Simulation summary

formula	symmetry	system	theory	remark	result	expt.
Pb2Mg6Ge	Immm	-	DFT-r2SCAN	-	electron density of states mass 0.48 m_e; effective density of conduction states at 300 K 8.3e+18 per cm³; distance to the next conduction band 0.17 eV; hole mass 0.23 m_e; hole density of states mass 0.61 m_e; effective density of valence states at 300 K 1.2e+19 per cm³	-
Al3Ga3Mg2	Pmmm	-	DFT-r2SCAN	-	states at the Fermi level 0.34 per eV per atom	-
tungsten tetraboride	P63/mmc	(0001)-oriented surface, terminated by B over B and W	DFT-r2SCAN	-	tensile surface stress averaged over directions 2.4 N/m	-
Cs2O(0001) on ε-GaSe(0001)	-	-	r2SCAN+rVV10 with HSE06 band edges	-	valence offset (film less substrate) 0.917 eV; conduction offset (film less substrate) 1.40 eV	-
PtNi2Fe	I4/mmm	-	DFT-r2SCAN	-	volume 12.2 Å³ per atom	-
chalcopyrite zinc tin antimonide	-	under biaxial strain of -0.75% in the (110) plane	DFT-r2SCAN	-	lattice constant a 6.303 Å; lattice constant c 12.57 Å; density 5.687 g/cm³; mean distance to the nearest neighbour 2.678 Å; shortest distance from Sn to its first shell of neighbours 2.821 Å; longest distance from Sn to its first shell of neighbours 2.829 Å	unstrained ZnSnSb2 (chalcopyrite, I-42d): a = 6.273, c = 12.546 Å (298 K), density = 5.752 g/cm³ (X-ray)
Fe2YB2	P-1	-	DFT-r2SCAN	-	electrons per atom (filled shells, Y 4d) 2.1; band centre from the Fermi level (filled shells, Y 4d) -2.64 eV; electrons per atom (filled shells, Fe 3d) 6.7; band centre from the Fermi level (filled shells, Fe 3d) -2.54 eV; electrons per atom (filled shells, B 2p) 2.7; band centre from the Fermi level (filled shells, B 2p) -3.58 eV	-
WZr2Si2	P4/mbm	-	DFT-r2SCAN	-	volume 17.0 Å³ per atom	-
BiZnSbO	P4/nmm	-	DFT-r2SCAN	-	formation energy -0.50 eV per atom	-
ZrCu2Rb2Te4	C222	-	r2SCAN+rVV10	-	density 5.32 g/cm³; energy above competing phases -11 meV/atom; cohesive energy 3.75 eV/atom	-
Sr2Rh3ZnSb4	P-4m2	-	DFT-r2SCAN	-	electrons per atom (filled shells, Rh 4d) 8.6; band centre from the Fermi level (filled shells, Rh 4d) -2.40 eV; electrons per atom (filled shells, Zn 3d) 10; band centre from the Fermi level (filled shells, Zn 3d) -7.84 eV; electrons per atom (filled shells, Sb 5s) 1.6; band centre from the Fermi level (filled shells, Sb 5s) -9.99 eV	-
MoCa3O6	P21/c	holes	HSE06 + spin-orbit coupling	The holes are so heavy that they may hop rather than move in bands, which the calculation assumes	highest power factor over relaxation time (300 K) 17 ×10¹⁰ W/(m K² s); highest power factor over relaxation time (600 K) 19 ×10¹⁰ W/(m K² s); highest power factor over relaxation time (900 K) 19 ×10¹⁰ W/(m K² s)	-